Q: What does PBEsol give for Sc4In2GaN7 [I4mm] (+2.4% uniaxial strain along [001])?
A: The energy relative to the unstrained cell is 4.776 meV/atom and the uniaxial stress, positive in tension is 5.534 GPa.

Task: estimate the r2SCAN+U+rVV10 result for TlCaMoCl6 [P-31c].
Answer: energy above hull 28 meV/atom, density 3.44 g/cm³ and formation energy with spin-orbit coupling -1.714 eV/atom